Simulation summary

At the PBE level, B3N2Sb (I-4m2) shows a cell volume V of 119.6 Å³ and a number of formula units Z of 2.

At the r2SCAN level, RbCu4PoS2 (P4mm) shows a unit cell volume of 163.7 Å³, a number of formula units Z of 1 and a volume per atom of 20.46 Å³.

According to PET-OMAD-S (machine-learned potential), tetragonal NbAgSi2 (P4/nmm) has a unit cell volume (Z = 2) of 122.3 Å³ and a volume per atom of 15.29 Å³.

At the PET-MAD-S 1.6 (machine-learned potential) level, antifluorite Mg2Sn (Fm-3m) shows a unit cell volume of 307.7 Å³ and a number of atoms in the cell of 12.